Simulation summary

Calculations on BaMg in Fd3̄m, no. 227 with WC yield an average DOS within approximately ±0.2 eV of the Fermi level of 0.364 states/eV per atom. Calculations on NbW in Cmmm with AM05 yield an average DOS within approximately ±0.2 eV of the Fermi level of 0.624 states/eV per atom, an average Fermi velocity of 7.562 10⁵ m/s, a Drude ħω_p (rms average over x, y and z) of 8.181 eV and an orientation-averaged ρλ product of 6.724 10⁻¹⁶ Ω m². With PBEsol+SOC, we obtain for ScAg5Si in P4/mmm an average DOS within approximately ±0.2 eV of the Fermi level of 0.512 states/eV per atom. With r2SCAN+SOC, we obtain for ScTi₃P₂ in I4mm, no. 107 an average DOS within approximately ±0.2 eV of the Fermi level of 0.745 states/eV per atom. Calculations on CaCoCu₂ in R3m, no. 160 with SOGGA yield an average DOS within approximately ±0.2 eV of the Fermi level of 0.912 states/eV per atom, an average Fermi velocity of 2.419 10⁵ m/s, a spin polarization near the Fermi level of -56.22 % and a highest spin moment of any atom of 0.984 Bohr magnetons. Calculations on MgCeRu₂P₂ in P3̄m1, no. 164 with r2SCAN+rVV10 yield an average DOS within approximately ±0.2 eV of the Fermi level of 0.756 states/eV per atom. With BEEF-vdW, we obtain for IrAg₂CuAl₄ in P3m1, no. 156 (+1% equibiaxial strain in (0001)) an average DOS within approximately ±0.2 eV of the Fermi level of 0.247 states/eV per atom, an E(ε) − E(0) of 2.259 meV atom⁻¹ and an average in-plane stress (σ_xx + σ_yy)/2 (tensile > 0) of 2.178 GPa. Calculations on Ti₃Zr₃Au₂ in R32, no. 155 with rev-vdW-DF2 yield an average DOS within approximately ±0.2 eV of the Fermi level of 1.016 states/eV per atom. Calculations on TaNi₆Cu₅(001) in P2/m, no. 10 (film thickness 12.2 Å) with DFT-PBEsol yield an average DOS within approximately ±0.2 eV of the Fermi level of 0.618 states/eV per atom. Calculations on cubic Pt₃Al (+1.6% equibiaxial strain in (110)) with DFT (LDA) yield an average DOS within approximately ±0.2 eV of the Fermi level of 0.669 states/eV per atom, an average Fermi velocity of 3.923 10⁵ m/s, an E(ε) − E(0) of 10.88 meV atom⁻¹ and an average in-plane stress (σ_xx + σ_yy)/2 (tensile > 0) of 7.525 GPa. With HSEsol, we obtain for AgSn2 in Fm-3m (+1.6% biaxial strain in the (111) plane, other dimensions held) (remark: doubtful) an average DOS within approximately ±0.2 eV of the Fermi level of 0.489 states/eV per atom and an average Fermi velocity of 11.29 10⁵ m/s. With DFT-HSE06, we obtain for Y3Co2Sn3 in C2/m an average DOS within approximately ±0.2 eV of the Fermi level of 0.412 states/eV per atom.